* TaNbZn6 [Pmm2, no. 25]: GGA-PBEsol unit cell volume (8 atoms) 121.4 Å³
* Mg2YAu [Cmcm, no. 63]: PET-OMAD-S (machine-learned potential) unit-cell volume 356.7 Å³, number of atoms in the cell 16
* C-type La2O3: RPBE unit cell volume 1521 Å³, number of atoms in the cell 80, volume per atom 19.01 Å³
* BaLa2Ga3 [P4/mmm, no. 123]: r²SCAN conventional cell volume (6 atoms) 174.2 Å³
* In6ReO12 [R-3, no. 148]: r²SCAN conventional cell volume (hexagonal axes, 57 atoms) 701.7 Å³
* BaMg2Si2O7 [C2/c, no. 15]: r²SCAN unit-cell volume 1264 Å³, number of atoms in the cell 96
* Zn4SeTe3 [I-42m, no. 121]: Stillinger-Weber (force field) unit cell volume 430.0 Å³, number of formula units Z 2, volume per atom 26.88 Å³
* YScC [P2/m, no. 10]: MS-B86bl unit cell volume (6 atoms) 124.7 Å³
* KGaGe [P63/mmc]: r2SCAN+D3(BJ) conventional cell volume 164.0 Å³, number of atoms in the cell 6
* Al4B3P3As4 [R3m, no. 160]: r²SCAN volume of the conventional unit cell (hexagonal axes, 42 atoms) 755.1 Å³
* SrCa3Al4Ge4 [P-6m2]: r²SCAN unit-cell volume 280.8 Å³, number of formula units Z 1
* Sc2SiTe [I4_1/amd, no. 141]: r2SCAN+rVV10 unit cell volume 367.4 Å³, number of formula units Z 4, volume per atom 22.96 Å³
* W2AlGe3 [Amm2, no. 38]: r²SCAN unit cell volume 180.0 Å³, number of atoms in the cell 12
* Cu4In3Sn3 [P3m1, no. 156]: PET-OMat-S (machine-learned potential) cell volume 209.3 Å³, number of atoms in the cell 10, volume per atom 20.93 Å³
* NaCaLaBr6 [P312, no. 149]: GGA-PBE cell volume V (9 atoms) 312.8 Å³
* HfZrSiGe [Pmma, no. 51]: r²SCAN volume of the conventional unit cell 148.1 Å³, number of formula units Z 2
* RaCu [R-3m, no. 166]: optB86b-vdW unit cell volume (hexagonal axes, Z = 6) 433.7 Å³, volume per atom 36.14 Å³
* palmierite-type Ba3Nb2O8 [R-3m]: PET-OMat-S+D3(BJ) (machine-learned potential) cell volume V (hexagonal axes, 39 atoms) 693.7 Å³, volume per atom 17.79 Å³
* Al5N2PSbAs [Cm, no. 8]: PET-MAD-S 1.6 (machine-learned potential) cell volume (Z = 2) 335.4 Å³
* La6CuPdAl6Si4 [P-62m, no. 189]: r²SCAN unit cell volume (18 atoms) 400.0 Å³
* KSbO3 [R-3, no. 148]: r²SCAN unit-cell volume (hexagonal axes, 30 atoms) 462.6 Å³
* RbAuI3 [C2/m, no. 12]: vdW-DF-cx volume of the unit cell 785.8 Å³, number of atoms in the cell 20, volume per atom 39.29 Å³
* BaCuF6 [R-3m]: SevenNet-l3i5 (machine-learned potential) volume of the conventional unit cell (hexagonal axes, 24 atoms) 343.2 Å³
* SmNi9Ga2 [R-3m]: GGA-PBE unit-cell volume (hexagonal axes, 36 atoms) 470.2 Å³